Q: What does r2SCAN give for Pt₅Sb₂ in C2/c?
A: The main component Vzz of the EFG tensor at Sb is -7.62 ×10²¹ V/m², the EFG asymmetry (Sb) is 0.26, the modulus of the antimony nuclear quadrupole coupling e²Qq/h is 100 MHz and the maximum antimony nuclear quadrupole resonance (NQR) frequency is 29.6 MHz.

Task: estimate the r2SCAN result for Li3CuAl2O6 in C2/m.
Answer: nearest-neighbour bond length d(Al–O) 1.91 Å, nearest-neighbour bond length d(Cu–O) 1.98 Å and nearest-neighbour bond length d(Li–O) 2.06 Å

Q: What does r²SCAN with spin–orbit coupling give for p-type conduction in ordered CdSe₀.₅S₀.₅ in P4̄m2?
A: The maximum power factor per unit relaxation time (PF/τ) at room temperature is 10 ×10¹⁰ W/(m K² s), the maximum power factor per unit relaxation time (PF/τ) at 600 K is 36 ×10¹⁰ W/(m K² s) and the maximum power factor per unit relaxation time (PF/τ) at 900 K is 67 ×10¹⁰ W/(m K² s).

Task: estimate the r²SCAN with spin–orbit coupling result for holes in Zn2OS in I-42d.
Answer: S at carrier concentration 1e+18 cm⁻³ and T = 600 K 699 uV/K, S at carrier concentration 1e+19 cm⁻³ and T = 600 K 501 uV/K, S at carrier concentration 1e+20 cm⁻³ and T = 600 K 311 uV/K and S at carrier concentration 1e+21 cm⁻³ and T = 600 K 159 uV/K

Task: estimate the r2SCAN result for Na4MgGe2Se6 in C2.
Answer: electron DOS effective mass 1.4 m0, conduction-band effective DOS at room temperature 4.2e+19 per cm³, energy distance from the lowest conduction band to the next 1.14 eV, valence-band hole effective mass 1.9 m0, hole density-of-states effective mass 3.5 m0 and valence band effective density of states Nv at room temperature 1.6e+20 per cm³

Q: What does r2SCAN give for Pt5InGa in P4/mmm?
A: The ρλ product along the least favorable axis is 12.0 ×10⁻¹⁶ Ω m².

Q: What does r²SCAN+rVV10 give for the ScOBr/SnS vdW heterojunction?
A: The interlayer adhesion energy is 11.7 meV Å⁻², the interlayer spacing is 3.52 Å and the interface dipole (ID) is -0.0949 eV.

Q: What does r²SCAN+rVV10 with HSE06 band edges give for Pd (001) on top of Ga₂O₃ (100) (β-gallia type)?
A: The n-SBH is 0.914 eV.
In experiments on Pd on Ga2O3 (β), the Schottky barrier for electrons is 1.28 eV (single crystal, (010) face, 300 K, C-V).

Q: What does r²SCAN+rVV10 give for FrCdP in P4/nmm?
A: The mean atomic volume is 30.4 Å³ per atom.

Q: What does HSE06 give for bromellite (BeO)?
A: The computed band-gap energy is 9.53 eV.
In the lab, it shows a band gap of 10.4 eV.

Q: What does r2SCAN give for HfRh₂IrB in P4/mmm?
A: The solar absorptance αs (opaque) is 49 %, the light transmittance τv of a 10 nm layer is 29 %, the spectral width of the hyperbolic regime is 0.00 eV and the avg. Im ε_inter for λ from 800 to 2500 nm is 29.

Task: estimate the MACE-MPA-0 (machine-learned potential) result for CaPtPb₂O₆ in Cmmm ([100] axis strained by +4.5%, remaining dimensions unchanged).
Answer: lowest zone-centre optic mode frequency (negative when imaginary) 51.37 cm^-1

Q: What does r²SCAN+U give for SrBiCr2O6 in P1?
A: The mean atomic volume is 11.6 Å³ per atom.

Task: estimate the r2SCAN result for Ti5CoAs2 in I4/mcm.
Answer: orbital-resolved DOS at EF for Ti 3d (eV⁻¹ per Ti atom) 1.12, orbital-resolved DOS at EF for Co 3d (eV⁻¹ per Co atom) 0.86, orbital-resolved DOS at EF for As 4s (eV⁻¹ per As atom) 0.010 and orbital-resolved DOS at EF for As 4p (eV⁻¹ per As atom) 0.058

Task: estimate the r2SCAN result for HfTi4N4 in I4/m.
Answer: bulk elastic modulus 246 GPa

Q: What does r²SCAN with spin–orbit coupling give for (NH₄)₂PO₃F·H₂O in P2₁/c?
A: The magnitude of the valence-band spin splitting is 0.00 meV, the linear-in-k valence-band spin-splitting parameter is 0.00 eV Å, the conduction-band spin splitting is 0.00 meV and the spin-splitting parameter α of the conduction band is 0.00 eV Å.